Calculated properties

Task: estimate the r²SCAN+SOC result for La₃RbF₁₀ (#225).
Answer: valence spin splitting 0.00 meV, valence spin splitting coefficient α 0.00 eV Å, conduction spin splitting 0.00 meV and conduction spin splitting coefficient α 0.00 eV Å

Task: estimate the r²SCAN+SOC result for CeLa₂Cs₂Se₆ (#12).
Answer: valence spin splitting 0.00 meV, valence spin splitting coefficient α 0.00 eV Å, conduction spin splitting 0.00 meV and conduction spin splitting coefficient α 0.00 eV Å

Q: What does r²SCAN+SOC give for SiSe₂ (#14)?
A: The valence spin splitting is 0.00 meV, the valence spin splitting coefficient α is 0.00 eV Å, the conduction spin splitting is 0.00 meV and the conduction spin splitting coefficient α is 0.00 eV Å.

Task: estimate the r²SCAN+SOC result for C₁₃H₁₆N₂O₂ (#9).
Answer: valence spin splitting 0.00 meV and conduction spin splitting 0.00 meV

Task: estimate the r²SCAN+SOC result for YLaTl₂S₄ (#10).
Answer: valence spin splitting 0.00 meV, valence spin splitting coefficient α 0.00 eV Å, conduction spin splitting 0.00 meV and conduction spin splitting coefficient α 0.00 eV Å

Q: What does r²SCAN+SOC give for Cs3Pb2I2Br5 (I4/mmm)?
A: The valence spin splitting is 0.00 meV, the valence spin splitting coefficient α is 0.00 eV Å, the conduction spin splitting is 0.00 meV and the conduction spin splitting coefficient α is 0.00 eV Å.

Q: What does r²SCAN+SOC give for BiAgRbF₅ (#15)?
A: The valence spin splitting is 0.00 meV, the valence spin splitting coefficient α is 0.00 eV Å, the conduction spin splitting is 0.00 meV and the conduction spin splitting coefficient α is 0.00 eV Å.

Q: What does r²SCAN+SOC give for Zn₂MgBr₆ (#15)?
A: The valence spin splitting is 0.00 meV, the valence spin splitting coefficient α is 0.00 eV Å, the conduction spin splitting is 0.00 meV and the conduction spin splitting coefficient α is 0.00 eV Å.